Computed values

We ran r²SCAN+rVV10 on Cs<sub>2</sub>AgBiI<sub>6</sub> in I4/m, no. 87 and found that its net moment per formula unit is 0.00 μB.

When NiAlSb in P2<sub>1</sub>/m, no. 11 is calculated with r²SCAN+rVV10, the net moment per formula unit is 0.00 μB.